{"compound": "SnS₃", "space_group": "#129", "method": "r2SCAN-L", "remark": "doubtful", "density of states within about 0.2 eV of the Fermi energy [states/eV per atom]": 0.304}
{"compound": "GaSbOS₂", "space_group": "#129", "method": "HSE06+D3(BJ)", "density of states within about 0.2 eV of the Fermi energy [states/eV per atom]": 0.096}
{"compound": "PbPtSeTe", "space_group": "#31", "method": "SCAN+rVV10", "density of states within about 0.2 eV of the Fermi energy [states/eV per atom]": 0.400}
{"compound": "SnCoMg₂", "space_group": "#194", "method": "mTASK", "density of states within about 0.2 eV of the Fermi energy [states/eV per atom]": 0.514}
{"compound": "Nb2Si", "space_group": "P63/mmc", "system": "on the lattice of Hf2Si", "method": "r²SCAN", "density of states within about 0.2 eV of the Fermi energy [states/eV per atom]": 0.875, "polarization-averaged intraband plasma energy [eV]": 4.490, "Drude plasma frequency for light polarized in the basal plane [eV]": 4.523, "ω_p ∥ c [eV]": 4.424, "direction-averaged ρλ [10⁻¹⁶ Ω m²]": 10.47, "in-plane ρ_0 × λ (⊥ c) [10⁻¹⁶ Ω m²]": 9.416}
{"compound": "Al₅Ru₆P", "space_group": "#71", "system": "(001) surface plane, slab thickness = 18.8 Å", "method": "r2SCAN+D3(BJ)-ATM", "density of states within about 0.2 eV of the Fermi energy [states/eV per atom]": 0.700}
{"compound": "AlPdZr", "space_group": "#194", "method": "HSE06", "density of states within about 0.2 eV of the Fermi energy [states/eV per atom]": 0.348}
{"compound": "CsCl-type CoSi", "space_group": "#221", "system": "shear strain of +6.75% between the [001] and [110] directions", "method": "PBEsol", "density of states within about 0.2 eV of the Fermi energy [states/eV per atom]": 0.887, "Fermi-surface average of v_F [10⁵ m/s]": 2.532, "spin polarisation in the vicinity of the Fermi level [%]": -54.44, "maximum local spin moment [μ_B]": 0.474, "strain energy E_s [meV per atom]": 12.46, "shear stress [GPa]": 5.998}
{"compound": "SrCuGe", "space_group": "I41md", "method": "r2SCAN+SOC", "density of states within about 0.2 eV of the Fermi energy [states/eV per atom]": 0.448}
{"compound": "ScLaAgCu", "space_group": "F-43m", "method": "r2SCAN+SOC", "density of states within about 0.2 eV of the Fermi energy [states/eV per atom]": 0.768}
{"compound": "TaTi₂", "system": "(10-11) film, thickness: approx. 9 Å", "method": "WC", "density of states within about 0.2 eV of the Fermi energy [states/eV per atom]": 1.842}
{"compound": "RhAg2Zn4", "space_group": "I4/mmm", "method": "PBEsol", "density of states within about 0.2 eV of the Fermi energy [states/eV per atom]": 0.303, "G_H [GPa]": 50.84, "polycrystalline Young's modulus (Hill) [GPa]": 133.9, "C11 [GPa]": 205.6, "C12 [GPa]": 55.33, "C13 [GPa]": 103.6}
{"compound": "Sc2PdAl3", "space_group": "R-3m", "method": "WC", "density of states within about 0.2 eV of the Fermi energy [states/eV per atom]": 0.747}
{"compound": "TaGe2", "space_group": "P6222", "method": "r²SCAN", "density of states within about 0.2 eV of the Fermi energy [states/eV per atom]": 0.347}
{"compound": "Mg2ScZrAu2Ag2", "space_group": "P-4m2", "method": "WC", "density of states within about 0.2 eV of the Fermi energy [states/eV per atom]": 0.598}
{"compound": "LaYSi₂", "space_group": "#38", "method": "HSE12", "density of states within about 0.2 eV of the Fermi energy [states/eV per atom]": 0.504, "Fermi-surface average of v_F [10⁵ m/s]": 4.055}